crystal & symmetry & functional & remark & net magnetic moment [μB per formula unit] \\
\hline
CsCrV2O7 & P2/c & r²SCAN & - & 3.00 \\
Fe$_2$O(NO$_3$)$_4$ & C2/c & r2SCAN+U+rVV10 & - & 0.00 \\
Hf$_5$FeAg$_4$ & P4/mmm & HSE & doubtful: the cell isn't fully relaxed & 0.17 \\
Ag$_2$ZnGeTe$_4$ & Pc & r2SCAN+rVV10 & - & 0.00 \\
MnFe$_2$Pd & P4/mmm & r²SCAN & - & 10.0 \\
Ir2NiSi & Pnma & r²SCAN & - & 0.00 \\